DFT results

With r²SCAN, we obtain for Sn$_{2}$Sc$_{6}$SiTe$_{3}$ (C2/m, No. 12) a mean density of states in a window of roughly ±0.4 eV centred on E$_{F}$ of 0.241 states/eV per atom, a highest zone-center phonon frequency of the computed cell of 293.7 cm-1 and an enthalpy of mixing ΔH$_{mix}$ from the R$\bar{3}$m end members Sc$_{2}$SiTe and Sc$_{2}$SnTe of 7.075 meV atom⁻¹.
With vdW-DF-cx, we obtain for SnZr$_{3}$ (Pmmn, No. 59) a mean density of states in a window of roughly ±0.4 eV centred on E$_{F}$ of 0.947 states/eV per atom.
With DFT-LDA, we obtain for In$_{2}$Ni$_{2}$Au$_{7}$ (C2/m, No. 12) (lattice parameters set to Au$_{7}$Ag$_{2}$In$_{2}$ values) a mean density of states in a window of roughly ±0.4 eV centred on E$_{F}$ of 0.793 states/eV per atom, a spin polarisation near the Fermi level of -38.97 % and a maximum atom-resolved spin moment of 0.469 Bohr magnetons.
Calculations on Mg5CrNi2O8 (P4/mmm) with r2SCAN+rVV10 yield a mean density of states in a window of roughly ±0.4 eV centred on E$_{F}$ of 0.144 states/eV per atom, a spin polarisation near the Fermi level of -53.56 % and a maximum atom-resolved spin moment of 3.090 Bohr magnetons.
Calculations on InTi$_{3}$O (Pm$\bar{3}$m, No. 221) with HSE yield a mean density of states in a window of roughly ±0.4 eV centred on E$_{F}$ of 0.491 states/eV per atom, a spin polarisation near the Fermi level of 22.33 % and a maximum atom-resolved spin moment of 0.944 Bohr magnetons.
With rev-vdW-DF2, we obtain for a neutral missing Al atom (site 3 of 3) in Al$_{3}$W (Pmm2, No. 25) (periodic cell with 32 atoms) a mean density of states in a window of roughly ±0.4 eV centred on E$_{F}$ of 0.366 states/eV per atom.
With GGA-PBEsol, we obtain for In at the Cu position (site 2 of 2) in enargite-type Cu$_{3}$SbS$_{4}$ (1 in every 12 substituted) (remark: doubtful: the average over energy may be far from the value at the Fermi level itself, and can even change the other way) a mean density of states in a window of roughly ±0.4 eV centred on E$_{F}$ of 0.373 states/eV per atom.
Calculations on As substituting for Se (4-fold site) in Cr4TiSe8 (P-3m1) (1 in 16) with HSE yield a mean density of states in a window of roughly ±0.4 eV centred on E$_{F}$ of 0.118 states/eV per atom, a spin polarisation near the Fermi level of 62.58 %, a total magnetization of the cell of 23.02 Bohr magnetons and a maximum atom-resolved spin moment of 3.210 Bohr magnetons.
With r²SCAN, we obtain for Pd at the Ni position (site 2 of 4) in Ni$_{4}$Pt$_{3}$ (R3m, No. 160) (doped with 6.25% palladium) a mean density of states in a window of roughly ±0.4 eV centred on E$_{F}$ of 0.826 states/eV per atom, a spin polarisation near the Fermi level of -57.89 %, a total magnetization of the cell of 16.34 Bohr magnetons and a maximum atom-resolved spin moment of 1.089 Bohr magnetons.
Calculations on W substituting for Ta in Ta2Pd3 (I4/mmm) (1 in 10) with HSE yield a mean density of states in a window of roughly ±0.4 eV centred on E$_{F}$ of 0.516 states/eV per atom.
Calculations on ZnTi$_{3}$N$_{2}$ (P6$_{3}$/mmc, No. 194) with OFR2 yield a mean density of states in a window of roughly ±0.4 eV centred on E$_{F}$ of 0.509 states/eV per atom.
Calculations on a neutral Zr-on-Mo antisite defect in MoZrHfN$_{3}$ (P6$_{3}$mc, No. 186) (periodic cell with 48 atoms) with r²SCAN yield a mean density of states in a window of roughly ±0.4 eV centred on E$_{F}$ of 0.404 states/eV per atom.